Calculated properties

In2SnO5 [Cmcm] / HSE / total magnetic moment per formula unit: 0.00 Bohr magnetons
SrSiN2 [Cmce] / SCAN / magnetic moment per formula unit: 0.00 μB
Na2PtO3 [Fddd] / r²SCAN / magnetic moment: 0.00 μB/formula unit
alpha-glycine (C2H5O2N) / r²SCAN+D4 / total spin moment per formula unit: 0.00 μB
η-Ti3Cr3O / r²SCAN / total spin moment: 0.00 μB/formula unit
Ag3InGeO5 [P4/nmm] / r²SCAN / total magnetic moment: 0.00 μB per formula unit
UNiGa [P-62m] / r²SCAN (remark: other calculations of this phase find no net moment) / total magnetic moment: 2.20 μB/formula unit
K2UBr6 [Fm-3m] / TM (remark: another spin order may be lower) / total magnetic moment: 2.00 μB per formula unit
InAs3O9 [P-6c2] / r²SCAN / total spin moment: 0.00 μB/formula unit
Mn2Hf2ZrS8 [C2] / GGA-PBEsol (remark: another spin order may be lower) / total magnetic moment: 9.74 μB/formula unit
Nb3FeRh2 [P4/mmm] / HSE03 (remark: another spin order may be lower) / total spin moment per formula unit: 2.50 μB
TiTaCoSi2 [I-4m2] / r²SCAN (remark: another spin order may be lower) / magnetic moment: 2.33 μB per formula unit
LiCaBi [Pnma] / r²SCAN+rVV10 / total magnetic moment: 0.00 μB per formula unit
BaLa3Y2ScHfO12 [P1] / r²SCAN / net moment: 0.00 μB/formula unit
ScFe2In [Fm-3m] / r²SCAN (remark: another spin order may be lower) / magnetic moment: 4.67 μB/formula unit
Pd4Cu3In [P4/nmm] / r²SCAN / magnetic moment per formula unit: 0.00 μB